GdRh3Si2 in P6/mmm
functional: PBE
density: 8.88 g/cm3
formation energy ΔEcp relative to the most competing phases: 41 meV atom⁻¹
cohesive energy of the solid: 6.02 eV/atom
Fermi-level density of states: 0.26 per eV per atom

Li4HgAs2Se8 in P-4
functional: r²SCAN
density: 4.48 g/cm3
formation energy ΔEcp relative to the most competing phases: 34 meV atom⁻¹
cohesive energy of the solid: 2.81 eV/atom

wolframite-type MgWO4 in P2/c
functional: r²SCAN
density: 6.89 g/cm3
formation energy ΔEcp relative to the most competing phases: -99 meV atom⁻¹
cohesive energy of the solid: 6.16 eV/atom
experimental value: density 6.89 g/cm³

LiCoSCl in I212121
functional: r²SCAN
density: 2.76 g/cm3
cohesive energy of the solid: 3.71 eV/atom

CrVO(PO4) in C2/c
functional: r2SCAN+U
density: 4.04 g/cm3

LiCaN in Pnma
functional: optB86b-vdW
density: 2.40 g/cm3
formation energy ΔEcp relative to the most competing phases: -39 meV atom⁻¹

Ba3Ni2O4(PO4)2 in C2/m
functional: r2SCAN+U
density: 4.87 g/cm3
formation energy ΔEcp relative to the most competing phases: 177 meV atom⁻¹

GdIrSi in Pnma
functional: r²SCAN
density: 11.51 g/cm3
formation energy ΔEcp relative to the most competing phases: 10 meV atom⁻¹
cohesive energy of the solid: 6.33 eV/atom
Fermi-level density of states: 0.33 per eV per atom

CsLuF4 in P4/nmm
functional: r²SCAN
density: 5.34 g/cm3
formation energy ΔEcp relative to the most competing phases: 48 meV atom⁻¹
cohesive energy of the solid: 5.32 eV/atom

PtCu4Al2 in C2/m
functional: r²SCAN
density: 9.34 g/cm3
formation energy ΔEcp relative to the most competing phases: 77 meV atom⁻¹
cohesive energy of the solid: 4.43 eV/atom
Fermi-level density of states: 0.29 per eV per atom

NiCd2 in P4/mmm
functional: r²SCAN
density: 8.29 g/cm3
cohesive energy of the solid: 2.27 eV/atom
Fermi-level density of states: 0.49 per eV per atom

Sc2MgIn in Fm-3m
functional: r²SCAN
density: 4.26 g/cm3
formation energy ΔEcp relative to the most competing phases: 2 meV atom⁻¹
cohesive energy of the solid: 3.39 eV/atom
Fermi-level density of states: 0.72 per eV per atom

KBa2Cu3P3 in P-6m2
functional: PBEsol
density: 4.92 g/cm3
Fermi-level density of states: 0.22 per eV per atom

NaBiPd2F8 in I422
functional: r2SCAN+rVV10
density: 6.12 g/cm3
formation energy ΔEcp relative to the most competing phases: 25 meV atom⁻¹
cohesive energy of the solid: 3.73 eV/atom

Tl2O in R-3m
functional: rev-vdW-DF2
density: 9.94 g/cm3
formation energy ΔEcp relative to the most competing phases: -85 meV atom⁻¹
experimental value: density 10.36 g/cm³ (rhombohedral)

CeNi4In in F-43m
functional: r²SCAN
density: 9.33 g/cm3
formation energy ΔEcp relative to the most competing phases: -4 meV atom⁻¹
cohesive energy of the solid: 4.51 eV/atom
Fermi-level density of states: 1.10 per eV per atom

Li2MgSiS4 in Pmn21
functional: r²SCAN
density: 2.00 g/cm3
formation energy ΔEcp relative to the most competing phases: -4 meV atom⁻¹
cohesive energy of the solid: 4.01 eV/atom

Na2BN2 in Immm
functional: r²SCAN
density: 1.58 g/cm3
formation energy ΔEcp relative to the most competing phases: 347 meV atom⁻¹
cohesive energy of the solid: 3.94 eV/atom

Rb2CuSb in Cmcm
functional: r2SCAN+rVV10
density: 4.20 g/cm3
formation energy ΔEcp relative to the most competing phases: 37 meV atom⁻¹
cohesive energy of the solid: 2.52 eV/atom

LiSbS2 in P21/m
functional: r2SCAN+rVV10
density: 3.88 g/cm3
cohesive energy of the solid: 3.42 eV/atom

YTh in P-6m2
functional: r²SCAN
density: 8.17 g/cm3
formation energy ΔEcp relative to the most competing phases: 96 meV atom⁻¹
cohesive energy of the solid: 4.94 eV/atom

Li2VSiO5 in P4/nmm
functional: r²SCAN
density: 3.21 g/cm3
formation energy ΔEcp relative to the most competing phases: -7 meV atom⁻¹
cohesive energy of the solid: 5.69 eV/atom

NZP-type RbZr2(PO4)3
functional: r²SCAN
density: 3.42 g/cm3
formation energy ΔEcp relative to the most competing phases: -45 meV atom⁻¹
cohesive energy of the solid: 6.10 eV/atom
experimental value: density 3.48 g/cm³ (single crystal, X-ray density, X-ray diffraction)

CsPbLuF6 in C2/m
functional: PBE
density: 6.97 g/cm3
formation energy ΔEcp relative to the most competing phases: 58 meV atom⁻¹
cohesive energy of the solid: 4.80 eV/atom